Simulation summary

ZnAsI (space group Cmcm) / rVV10 / volume of the conventional unit cell 363.2 Å³ / number of formula units Z 4
MgHg₂Zn₃Te₆ (space group Pmm2, No. 25) / PBEsol+D3 / volume of the conventional unit cell (12 atoms) 368.7 Å³
PtHgF₆ (space group R3̄, No. 148) / PBEsol+U / volume of the conventional unit cell (hexagonal axes) 341.5 Å³ / number of formula units Z 3
Fe₅Co₂Ga (space group P4/mmm, No. 123) / r²SCAN / volume of the conventional unit cell 94.96 Å³ / number of atoms in the cell 8